Calculated properties

At the DFT (r2SCAN) level, CdTlIr₄Sr₄Si₂ (I4mm) shows a lowest optical phonon at the zone centre (negative if imaginary) of 52.09 cm⁻¹.

At the DFT (r2SCAN) level, ZrCs₂Se₃ (Cmcm) shows a lowest optical phonon at the zone centre (negative if imaginary) of 30.48 cm⁻¹.